When Bi3 K6 Na6 Sb1 (Cm, monoclinic) is calculated with GGA-PBEsol, the mixing enthalpy with respect to P3m1 K3Na3Bi2 and P3m1 K3Na3Sb2 is 1.374 meV/atom.